At the r²SCAN level, InLaCa<sub>2</sub>S<sub>4</sub> [P2/m] ((001) in-plane biaxial strain of +2.4%) shows a maximum distance from In to its first-shell neighbors of 3.124 Å and a strain perpendicular to the (001) plane of -2.659 %. At the r²SCAN level, Y2CuAg [Amm2] (remark: without LO-TO splitting) shows a highest optical phonon frequency at Γ of 164 cm-1. At the r²SCAN level, Cs2ThPu3O12 [C2/m] shows a N<sub>V</sub> (300 K) of 7.1e+20 cm⁻³, a separation of the two highest valence bands in the VBM spin channel of 0.30 eV and an absolute energy difference between the majority- and minority-spin VBMs of 0.94 eV. At the HSE06+SOC level, holes in PbZrO3 [Pnma] shows a peak thermoelectric power factor per relaxation time at room temperature of 13 ×10¹⁰ W/(m K² s), a peak thermoelectric power factor per relaxation time at 600 K of 31 ×10¹⁰ W/(m K² s) and a peak thermoelectric power factor per relaxation time at 900 K of 45 ×10¹⁰ W/(m K² s).